Calculated properties

* CdTlAsSe₃ (Pmn2₁): r2SCAN+rVV10 V/N 30 Å³/atom